Calculated properties

CoFeAs in P4/nmm / r2SCAN-L / magnetic moment 2.20 μB per formula unit
HfZr8Os3B12 in Pmm2 / r²SCAN / magnetic moment 0.00 μB per formula unit
Pt$_{5}$InSi in P4/mmm / r²SCAN / magnetic moment 0.00 μB per formula unit
Zn$_{2}$VO$_{4}$ in C2/m / rMS-RPBEl / magnetic moment 1.00 μB per formula unit
Mn$_{3}$Fe$_{2}$Co in Cmm2 / HSE12 (remark: doubtful: the run may have ended in a false, metastable or unconverged electronic or spin state; another spin order may be lower) / magnetic moment 14.53 μB per formula unit
Ca$_{3}$Co$_{4}$Ge$_{4}$ in I$\bar{4}$3m / r²SCAN / magnetic moment 0.00 μB per formula unit
Y$_{3}$Cu$_{2}$ in P4/mbm / r²SCAN (remark: the magnetic order is undecided) / magnetic moment 0.00 μB per formula unit
Cs5Lu3Cr2S10 in R-3m / r2SCAN+rVV10 (remark: the magnetic order is undecided) / magnetic moment 0.00 μB per formula unit
Nb$_{2}$MnPd$_{9}$ in P4/mmm / GGA-PBEsol (remark: other calculations of this phase find no net moment) / magnetic moment 5.03 μB per formula unit
La2ScFeO6 in P-6m2 / GGA-PBE (remark: not the ground state) / magnetic moment 4.30 μB per formula unit
Ba$_{6}$BiSe$_{4}$ in Cmcm / r2SCAN+rVV10 / magnetic moment 0.98 μB per formula unit
La7Ga16OsO36 in Cm / r²SCAN (remark: the magnetic order is undecided) / magnetic moment 1.00 μB per formula unit